Task: estimate the r2SCAN+rVV10 result for monoclinic MoSe4 (P2_1).
Answer: unit-cell volume (Z = 8) 1005 Å³

Task: estimate the PET-MAD-S 1.6 (machine-learned potential) result for Pd6AuAg (P4/mmm).
Answer: unit-cell volume (Z = 1) 124.6 Å³

Task: estimate the DFT-r2SCAN result for orthorhombic NbSi (Cmcm).
Answer: unit-cell volume 122.7 Å³, number of atoms in the cell 8 and volume per atom 15.34 Å³

Q: What does SevenNet-0+D3(BJ) (machine-learned potential) give for monoclinic Al2BaO4 (C2)?
A: The unit-cell volume (Z = 4) is 422.2 Å³.

Task: estimate the PET-OMat-S (machine-learned potential) result for ScTaMn4 (P-6m2).
Answer: unit-cell volume 161.3 Å³ and number of atoms in the cell 12

Task: estimate the DFT-PBEsol result for cubic SnZnMg (F-43m).
Answer: unit-cell volume (Z = 4) 257.1 Å³ and volume per atom 21.43 Å³

Task: estimate the DFT (LDA) result for hexagonal BiTiS2 (P-6m2).
Answer: unit-cell volume 81.63 Å³ and number of formula units Z 1

Task: estimate the HISS result for rhombohedral ZrBi2CaO6 (R-3).
Answer: unit-cell volume (hexagonal axes) 457.9 Å³, number of formula units Z 3 and volume per atom 15.26 Å³